Mg2WMoO6 (space group P1)
functional: hybrid DFT (HSE06)
theoretical bandgap energy: 1.52 eV

Ag2NaCl4 (space group No. 74)
functional: hybrid DFT (HSE06)
theoretical bandgap energy: 0.00 eV

TiSiO4 (space group Cmmm)
functional: DFT (LDA)
theoretical bandgap energy: 1.06 eV

Hf3SnC (space group Cmcm)
functional: DFT (r2SCAN)
theoretical bandgap energy: 0.00 eV